Crystal; Symmetry; Functional; Reflectance (450 nm) [%]; Reflectance (550 nm) [%]; Reflectance (633 nm) [%]; Reflectance (650 nm) [%]
orthorhombic SrNi5As3; Cmcm; r²SCAN; 43; 54; 59; 58
orthorhombic TiSnSb; Fddd; r²SCAN; 51; 54; 53; 53
Ti2CrPtN; P4/mmm; r²SCAN; 49; 50; 50; 49
RuRh3; Pm-3m; r²SCAN; 78; 81; 81; 81
tetragonal Sc2TiRh5Si2; P4/mbm; r²SCAN; 51; 48; 48; 49
orthorhombic Nb14PtSn; Cmmm; r²SCAN; 53; 60; 64; 64
orthorhombic Ca3Au4Zn4; Immm; r²SCAN; 64; 67; 73; 73
tetragonal Ca2Pt3AuAl4; P-4m2; r²SCAN; 65; 69; 72; 72
Pd8ZnIn2; C2/m; r²SCAN; 54; 58; 61; 62
orthorhombic InGa2Sn; Cmcm; r²SCAN; 86; 86; 85; 85
monoclinic Nb6Ru5Pt; C2/m; r²SCAN; 61; 62; 62; 62
monoclinic Mg3Ag8; C2/m; r²SCAN; 55; 87; 93; 93